crystal & space group & theory & mass density [g/cc] & formation energy with respect to competing phases [meV/atom] \\
\hline
Sc2CI2 & #166 & r2SCAN+D4 & 5.05 & 33 \\